First-principles data

formula & space group & functional & electronic specific heat coefficient γ calculated with r2SCAN [mJ/(mol K²)] \\
\hline
Heusler ScCu₂In & Fm3̄m & r2SCAN with the coupling to phonons & 4.73 \\
CaTi2N3 & Immm & r2SCAN with the coupling to phonons & 7.67 \\